{"formula": "copper(II) tetrachlorogallate", "sg": "#14", "xc": "r2SCAN+U+rVV10", "Curie temp. [K]": 0.73, "mean-field transition temperature TMF [K]": 1.0, "TCW [K]": 1.0, "spin wave (SW) bandwidth WSW [meV]": 0.85, "spin-wave exchange stiffness D [meV Å²]": 3.5, "magnetic exchange stiffness (Aex) [pJ/m]": 0.01}
{"formula": "VTl2Br6", "sg": "#12", "xc": "r2SCAN+U+rVV10", "Curie temp. [K]": 7.0, "mean-field transition temperature TMF [K]": 9.9, "TCW [K]": 9.9, "spin wave (SW) bandwidth WSW [meV]": 13, "spin-wave exchange stiffness D [meV Å²]": 35, "magnetic exchange stiffness (Aex) [pJ/m]": 0.05}
{"formula": "CrBaF6", "sg": "#12", "xc": "r2SCAN+U", "Curie temp. [K]": 4.0, "mean-field transition temperature TMF [K]": 5.5, "TCW [K]": 5.5, "spin wave (SW) bandwidth WSW [meV]": 2.7, "spin-wave exchange stiffness D [meV Å²]": 5.6, "magnetic exchange stiffness (Aex) [pJ/m]": 0.04}
{"formula": "MgScY4", "sg": "#123", "xc": "r2SCAN", "Curie temp. [K]": 413, "spin wave (SW) bandwidth WSW [meV]": 458}
{"formula": "V2GaO6", "sg": "#8", "xc": "r2SCAN+U", "Curie temp. [K]": 15, "mean-field transition temperature TMF [K]": 38, "TCW [K]": 38, "spin wave (SW) bandwidth WSW [meV]": 33}
{"formula": "FeMnScC2", "sg": "#119", "xc": "r2SCAN", "Curie temp. [K]": 527, "mean-field transition temperature TMF [K]": 802, "TCW [K]": 802, "spin wave (SW) bandwidth WSW [meV]": 444}
{"formula": "MoZnRbF6", "sg": "#74", "xc": "r2SCAN+U", "Curie temp. [K]": 0.22, "mean-field transition temperature TMF [K]": 0.29, "TCW [K]": 0.29, "spin wave (SW) bandwidth WSW [meV]": 0.096, "spin-wave exchange stiffness D [meV Å²]": 0.36, "magnetic exchange stiffness (Aex) [pJ/m]": 0.00}
{"formula": "Cr3TiP6O24", "sg": "#1", "xc": "r2SCAN+U", "Curie temp. [K]": 186, "mean-field transition temperature TMF [K]": 286, "TCW [K]": 251, "spin wave (SW) bandwidth WSW [meV]": 224, "spin-wave exchange stiffness D [meV Å²]": 428, "magnetic exchange stiffness (Aex) [pJ/m]": 1.6}
{"formula": "CrV2O4", "sg": "I41/a", "xc": "r2SCAN+U", "Curie temp. [K]": 134, "mean-field transition temperature TMF [K]": 197, "TCW [K]": 108, "spin wave (SW) bandwidth WSW [meV]": 101, "spin-wave exchange stiffness D [meV Å²]": 54, "magnetic exchange stiffness (Aex) [pJ/m]": 2.3}
{"formula": "rhenium hexachloride", "sg": "#148", "xc": "r2SCAN", "Curie temp. [K]": 278, "mean-field transition temperature TMF [K]": 359, "TCW [K]": 359, "spin wave (SW) bandwidth WSW [meV]": 257, "measured": "ReCl6 (phase not stated): Curie-Weiss temperature = -28 K (98 to 300 K)"}
{"formula": "V2MnAgO7", "sg": "#5", "xc": "r2SCAN+U", "Curie temp. [K]": 15, "mean-field transition temperature TMF [K]": 23, "TCW [K]": 23, "spin wave (SW) bandwidth WSW [meV]": 7.4, "spin-wave exchange stiffness D [meV Å²]": 12, "magnetic exchange stiffness (Aex) [pJ/m]": 0.13}
{"formula": "Co6Sc12Ge", "sg": "#204", "xc": "r2SCAN", "Curie temp. [K]": 153, "mean-field transition temperature TMF [K]": 223, "TCW [K]": 223}
{"formula": "VTiNaF6", "sg": "#15", "xc": "r2SCAN+U", "Curie temp. [K]": 7.5, "mean-field transition temperature TMF [K]": 18, "TCW [K]": -11, "spin wave (SW) bandwidth WSW [meV]": 9.2, "spin-wave exchange stiffness D [meV Å²]": 8.1, "magnetic exchange stiffness (Aex) [pJ/m]": 0.06}
{"formula": "IrAuF6", "sg": "#2", "xc": "r2SCAN+rVV10", "Curie temp. [K]": 105, "mean-field transition temperature TMF [K]": 144, "TCW [K]": 139, "spin wave (SW) bandwidth WSW [meV]": 146, "spin-wave exchange stiffness D [meV Å²]": 189, "magnetic exchange stiffness (Aex) [pJ/m]": 1.4}
{"formula": "InRu3V2", "sg": "#123", "xc": "r2SCAN", "Curie temp. [K]": 127, "mean-field transition temperature TMF [K]": 157, "TCW [K]": 157, "spin wave (SW) bandwidth WSW [meV]": 298}
{"formula": "Sr2ZnPtO6", "sg": "C2/m", "xc": "r2SCAN", "Curie temp. [K]": 161, "mean-field transition temperature TMF [K]": 223, "TCW [K]": 223, "spin wave (SW) bandwidth WSW [meV]": 100}
{"formula": "CrMg2LaN4", "sg": "#31", "xc": "r2SCAN", "Curie temp. [K]": 37, "mean-field transition temperature TMF [K]": 51, "TCW [K]": 51, "spin wave (SW) bandwidth WSW [meV]": 57, "spin-wave exchange stiffness D [meV Å²]": 103, "magnetic exchange stiffness (Aex) [pJ/m]": 0.37}
{"formula": "OsTl3K2O6", "sg": "#12", "xc": "r2SCAN", "Curie temp. [K]": 117, "mean-field transition temperature TMF [K]": 237, "TCW [K]": 237, "spin wave (SW) bandwidth WSW [meV]": 229}
{"formula": "CoTa2As", "sg": "#11", "xc": "r2SCAN", "Curie temp. [K]": 93, "mean-field transition temperature TMF [K]": 133, "TCW [K]": 133, "spin wave (SW) bandwidth WSW [meV]": 182}